Simulation summary

[r2SCAN+rVV10] triclinic NpH3CPO5 (P-1): cell volume V (22 atoms) = 286.2 Å³
[PET-OMat-S (machine-learned potential)] orthorhombic intermetallic CrFe2Rh3 (Cmmm): cell volume (24 atoms) = 316.1 Å³
[DFT-r2SCAN] tetragonal ThOTe (thorium oxytelluride) (P4/nmm): cell volume V = 146.4 Å³, number of formula units Z = 2
[DFT-HSE06] monoclinic platinum iron nickel silicide (Pt2Fe2NiSi2) (Cm): conventional cell volume = 184.3 Å³, number of atoms in the cell = 14
[PET-OMAD-S (machine-learned potential)] tetragonal intermetallic YPt4CuGa2 (P4/mmm): cell volume (8 atoms) = 123.5 Å³, volume per atom = 15.43 Å³
[r2SCAN+rVV10] monoclinic lanthanum gallium oxide (LaGa3O6) (C2/c): cell volume V = 487.6 Å³, number of atoms in the cell = 40, volume per atom = 12.19 Å³
[SG4] orthorhombic Ag3VO4 (silver orthovanadate) (Imm2): unit cell volume = 227.0 Å³, number of formula units Z = 2, volume per atom = 14.19 Å³
[DFT-PBEsol] orthorhombic intermetallic Ag3Cu3Sn2 (Pmm2): conventional cell volume (8 atoms) = 129.1 Å³, volume per atom = 16.14 Å³